{"compound": "Zr3Ti2Ga3", "space_group": "#193", "system": "dilute solid solution of silicon", "method": "DFT (r2SCAN)", "remark": "it replaces Ga", "heat of solution at saturation [eV]": 0.02, "change of volume [Å³ per solute atom]": -3.1}
{"compound": "Sr2P6O17", "space_group": "#4", "method": "DFT (r2SCAN)", "electron density of states mass [m_e]": 0.52, "effective density of conduction states at 300 K [per cm³]": 9.5e+18, "distance to the next conduction band [eV]": 0.74, "hole mass [m_e]": 29, "hole density of states mass [m_e]": 19, "effective density of valence states at 300 K [per cm³]": 2.1e+21}